First-principles data

With DFT-HSE06, we obtain for a defect pair of a substitutional Li impurity at the Zn site and a substitutional N impurity at the O site in wurtzite ZnO (P63mc) (remark: shallow levels aren't counted) a lower limit of the stable charge-state range of -1 e. Calculations on a defect pair of a substitutional C impurity at the O site and a substitutional Mg impurity at the In site in c-In2O3 with DFT-HSE06 (remark: C_O–Mg_In(+3) has rearranged away from the named sites; shallow levels aren't counted) yield a lower limit of the stable charge-state range of 3 e. With DFT-HSE06, we obtain for a substitutional N impurity at the O site in anatase TiO2 (remark: shallow levels aren't counted) a lower limit of the stable charge-state range of -1 e. Calculations on a defect pair of a substitutional S impurity at the C site and a vacancy on the C sublattice in 4H-SiC (P63mc) with DFT-HSE06 (remark: shallow levels aren't counted) yield a lower limit of the stable charge-state range of 0 e. Calculations on Si on Y's site next to a vacancy of Y in cubic Y2O3 (Ia-3) with DFT-HSE06 (remark: the host may rearrange around Si_Y–v_Y(-4); Si_Y–v_Y(-4) may not be converged; shallow levels aren't counted) yield a lower limit of the stable charge-state range of -4 e.